First-principles data

Sc2MoInC [P4/mmm] | DFT (r2SCAN) | E_above_hull 106 meV atom⁻¹ | E_coh 5.24 eV per atom | density of states at the Fermi energy 0.47 per eV per atom | γ_band 5.50 mJ/(mol K²) | density ρ 6.05 g/cc
ordered Hf1.5Ti0.5Cu [Amm2] | PBEsol+DMFT | electronic specific-heat coefficient γ 3.522 mJ/(mol K²)
Hf4NbC5 [I4/m] | DFT (r2SCAN) | E_above_hull 2 meV atom⁻¹ | E_coh 8.01 eV per atom | density of states at the Fermi energy 0.19 per eV per atom | γ_band 4.4 mJ/(mol K²) | density ρ 11.8 g/cc | formation energy with SOC -1.011 eV per atom
Ti5MnCo6 [Cmmm] | DFT (r2SCAN) | E_above_hull 3 meV atom⁻¹ | E_coh 4.99 eV per atom | density of states at the Fermi energy 0.46 per eV per atom | γ_band 13.0 mJ/(mol K²) | density ρ 6.85 g/cc